First-principles data

AuBiLa (space group #194) by r2SCAN+rVV10 → occupation n_5d per La atom 2.1, occupied La 5d band centre relative to EF -2.69 eV, occupation n_4f per La atom 0.2, occupied La 4f band centre relative to EF -2.11 eV, occupation n_5d per Au atom 9.6, occupied Au 5d band centre relative to EF -4.93 eV
F6MgPb (space group #148), holes by r2SCAN with spin–orbit coupling (remark: The holes are so heavy that they may hop rather than move in bands, which the calculation assumes) → 900 K Seebeck coefficient when doped to 1e+18 carriers per cubic centimeter 943 uV/K, 900 K Seebeck coefficient when doped to 1e+19 carriers per cubic centimeter 745 uV/K, 900 K Seebeck coefficient when doped to 1e+20 carriers per cubic centimeter 547 uV/K, 900 K Seebeck coefficient when doped to 1e+21 carriers per cubic centimeter 348 uV/K
F6HKRh (space group #1) by r²SCAN → electron m* at 13° relative to the a axis 49 m₀
Pb2NbIrO6 (space group Fm-3m) by r²SCAN → calculated band gap 1.2 eV